| Crystal | Symmetry | Method | Remark | Result |
|---|---|---|---|---|
| orthorhombic RbFeCl₃·2H₂O | Pcca | HSE06 hybrid DFT | - | calculated smallest direct gap 4.06 eV |
| orthorhombic Hg1 S3 Zn2 | I2₁2₁2₁ | MACE-MPA-0 (machine-learned potential) | without LO-TO splitting | top zone-centre optical mode 297 cm-1 |